Calculated properties

r2SCAN+U run on Rb2NaPuCl6 (P21/c) finished: site moments (Pu) = 4.71 μB
r2SCAN+rVV10 run on Cs4Sc3NpSe8 (R-3m, No. 166) finished: site moments (Np) = 3.67 μB